r2SCAN meta-GGA predicts that ScGaBr6 (Fm-3m) has an enthalpy of formation of -1.28 eV/atom.

PET-OMAD-S (machine-learned potential) predicts that Hf<sub>3</sub>Zn<sub>3</sub>N (#227) has an enthalpy of formation of -0.80 eV/atom.

HSE06 hybrid DFT gives W<sub>5</sub>Ru<sub>3</sub> (#65) an enthalpy of formation of 0.08 eV/atom.

r2SCAN meta-GGA predicts that layered hexagonal MgMoN<sub>2</sub> has an enthalpy of formation of -0.69 eV/atom.

vdW-DF-cx gives fluorite-type lutetium dihydride an enthalpy of formation of -0.71 eV/atom. When LuH2 (Fm-3m) is measured, the formation enthalpy is -208 kJ/mol.

DFT (PBEsol) gives RbKAg<sub>2</sub>Te<sub>2</sub> (#164) an enthalpy of formation of -0.60 eV/atom.

r2SCAN+rVV10 gives CsAg5Cl8 (P-1) an enthalpy of formation of -0.89 eV/atom.

r2SCAN+rVV10 gives NaCu<sub>2</sub>VSe<sub>4</sub> (#111) an enthalpy of formation of -0.69 eV/atom.

r2SCAN meta-GGA predicts that CrNi<sub>6</sub>Rh (#69) has an enthalpy of formation of 0.03 eV/atom.

r2SCAN meta-GGA predicts that La<sub>3</sub>BO<sub>3</sub>N<sub>2</sub> (#62) has an enthalpy of formation of -2.73 eV/atom.

optB88-vdW gives Sn<sub>4</sub>ZrS<sub>4</sub>Se<sub>6</sub> (#156) an enthalpy of formation of -0.60 eV/atom.

r2SCAN meta-GGA predicts that LiLa<sub>2</sub>O<sub>3</sub> (#71) has an enthalpy of formation of -3.05 eV/atom.

r2SCAN meta-GGA gives KNi<sub>2</sub>S<sub>2</sub> (#139) (spin-unpolarized) an enthalpy of formation of -0.70 eV/atom.

AM05 gives SrPbBr (#166) (remark: doubtful: it includes the strain energy of another functional's geometry) an enthalpy of formation of -1.21 eV/atom.

r2SCAN+U+rVV10 predicts that Sr<sub>4</sub>Mn<sub>3</sub>O<sub>8</sub>Cl<sub>2</sub> (#139) has an enthalpy of formation of -2.66 eV/atom.

r2SCAN+rVV10 gives Co<sub>5</sub>Al<sub>2</sub>Te<sub>3</sub> (#194) an enthalpy of formation of -0.12 eV/atom.